Calculated properties

With r2SCAN+rVV10, we obtain for beta-HfNBr an elastic constant (C11) of 188 GPa, an elastic constant (C12) of 81.8 GPa, an elastic constant (C13) of 15.5 GPa, an elastic constant (C33) of 51.2 GPa, an elastic constant (C44) of 10.3 GPa and an elastic constant (C14) of 3.1 GPa.
Calculations on NiRh (C2/m) with DFT-r2SCAN yield a mean Bader charge (Ni) of 0.17 e and a mean Bader charge (Rh) of -0.17 e.
Calculations on Mg3CuSi2 (Pnma) with DFT-r2SCAN yield a mean Bader charge (Mg) of 1.58 e, a mean Bader charge (Cu) of -1.11 e and a mean Bader charge (Si) of -1.81 e.
With r2SCAN+rVV10 with HSE06 band edges, we obtain for oxygen incorporated on the fluorine sublattice in SnF₄ (I4/mmm, #139) (4c site (0, 0.5, 0), most favorable growth conditions for this defect) (remark: further charges may be stable) a formation energy with Fermi level at valence band top (charge +2) of -0.57 eV, a formation energy with Fermi level at valence band top (charge +1) of 0.79 eV, a formation energy with Fermi level at valence band top (charge 0) of 2.03 eV and a formation energy with Fermi level at valence band top (charge -1) of 5.44 eV.
With DFT-r2SCAN, we obtain for Ca₂AgZn₇ (P4̄m2, #115) (remark: metallic, and in good metals electrons carry most of the heat) a bulk over shear modulus of 3.72, a longitudinal sound speed of 3.83 km/s, a transverse sound speed of 1.70 km/s, a mean sound speed of 1.92 km/s, a Debye temperature of 215 K and a minimum lattice thermal conductivity of 0.57 W/(m K).
With DFT-r2SCAN, we obtain for NiIr₅Ga₄ (P4/mmm, #123) a states at the Fermi level of 0.33 per eV per atom.
Calculations on CoAu₃Zn₄ (P4/mmm, #123) with DFT-r2SCAN yield a mean Bader basin volume (Co) of 12.7 Å³, a mean Bader basin volume (Au) of 19.8 Å³ and a mean Bader basin volume (Zn) of 11.5 Å³.
Calculations on CaCo₂Si₂ (I4/mmm, #139) with DFT-r2SCAN yield a wavelength (dip in reflectance) of 520 nm and a reflectance (dip in reflectance) of 34 %.
With DFT-r2SCAN, we obtain for NiAu (P4/nmm, #129) a plasma frequency of 4.78 eV, a rms Fermi velocity of 4.37 ×10⁵ m/s, a resistivity times mean free path of 11.7 ×10⁻¹⁶ Ω m², a lowest plasma frequency of 4.74 eV, a highest plasma frequency of 4.85 eV and a resistivity times mean free path along best axis of 10.8 ×10⁻¹⁶ Ω m².
With r2SCAN+U, we obtain for AgScCr2O7 (C2) a field gradient Vzz (Ag) of 8.11 ×10²¹ V/m², a field gradient's asymmetry (Ag) of 0.76, a field gradient Vzz (Sc) of -1.41 ×10²¹ V/m², a field gradient's asymmetry (Sc) of 0.18, a quadrupole coupling size (Sc) of 7.50 MHz and a highest NQR line (Sc) of 1.60 MHz.
With r2SCAN+U shifted to the HSE06 gap, we obtain for Fe5W(PO4)6 (P1) a calculated onset above band gap of 0.02 eV, an onset of direct absorption at 10 per μm of 3.61 eV, a direct absorption at 589 nm of 0.83 per μm and an efficiency of an ideal solar cell 0.5 μm thick by direct absorption of 14.7 %.
Calculations on arsenic incorporated on the sulfur sublattice in SrS₃ (P4̄2₁m, #113) (Wyckoff site 2c, atomic coordinates 0, 0.5, 0.19) with r2SCAN with HSE06 band edges (remark: further charges may be stable) yield an emission width at 300 K (hole capture at charge -1) of 0.38 eV.
Calculations on Nb₂NiAl₃ (R3̄m, #166) with DFT-r2SCAN yield a lowest optical phonon at the zone centre (negative if imaginary) of 134.7 cm⁻¹.
With r2SCAN+rVV10, we obtain for C₂₀H₂₄CdCl₂N₄O₁₀ (P1̄, #2) a field gradient Vzz (Cd) of -16.8 ×10²¹ V/m², a field gradient's asymmetry (Cd) of 0.91, a field gradient Vzz (Cl) of 1.03 ×10²¹ V/m², a field gradient's asymmetry (Cl) of 0.44, a quadrupole coupling size (Cl) of 2.04 MHz and a highest NQR line (Cl) of 1.05 MHz.
Calculations on AuInS₂ (Ibam, #72) with r2SCAN+rVV10 and r2SCAN yield an electron Frohlich coupling of 0.512, an electron polaron binding of 15 meV, an electron polaron mass of 0.40 m_e, a hole Frohlich coupling of 0.634, a hole polaron binding of 18 meV and a hole polaron mass of 0.56 m_e.
Calculations on hafnium incorporated on the cobalt sublattice in Co₂ZrSi₂ (I4/mmm, #139) (1/10 substitution) with DFT-PBEsol yield a substitution energy of 2.2 eV.
With r2SCAN+rVV10, we obtain for RbNa(NH₂)₂ (Pnma, #62) a rms displacement at 298 K (Rb, a) of 0.155 Å, a rms displacement at 298 K (Rb, b) of 0.153 Å, a rms displacement at 298 K (Rb, c) of 0.168 Å, a rms displacement at 298 K (Na, a) of 0.150 Å, a rms displacement at 298 K (Na, b) of 0.147 Å and a rms displacement at 298 K (Na, c) of 0.136 Å.
With HSE06+D3, we obtain for CO₂ (P4₂/mnm, #136) (at 1 GPa) a mean electron effective mass of 0.71 m_e.
With DFT-HSE06, we obtain for Ag₂MgGeTe₄ (I4̄2m, #121) a calculated least direct gap of 0.81 eV and a calculated band gap with spin-orbit coupling of 0.57 eV.
Calculations on FeCoP (P-62m) with DFT-r2SCAN yield a site moments (Fe) of 2.24 μB and a site moments (Co) of 0.13 μB.
Calculations on Na₂TeBr₆ (R3̄, #148) with r2SCAN+rVV10 yield a nearest neighbours (Te–Br) of 2.73 Å and a nearest neighbours (Na–Br) of 2.93 Å.
Calculations on 47ZnO·21SiO₂·17SnO₂·15WO₃ glass with r2SCAN+rVV10 (remark: a learned potential made the glass; this method failed its lab check; its conductivities tend to be low) yield a Allen-Feldman thermal conductivity (100 K) of 0.382 W/(m K), a Allen-Feldman thermal conductivity (150 K) of 0.492 W/(m K), a Allen-Feldman thermal conductivity (200 K) of 0.562 W/(m K), a Allen-Feldman thermal conductivity (250 K) of 0.610 W/(m K), a Allen-Feldman thermal conductivity (400 K) of 0.689 W/(m K) and a Allen-Feldman thermal conductivity (500 K) of 0.715 W/(m K).
Calculations on niobium incorporated on the vanadium sublattice (site 1 of 3) in V₅Mo (P3̄m1, #164) (1/30 substitution) with DFT-r2SCAN yield a density of states within about 0.4 eV of the Fermi level of 1.339 states/eV per atom.
With DFT-r2SCAN, we obtain for Rh₄CuZnGa₂ (I4mm, #107) a formation energy of -0.5 eV/atom.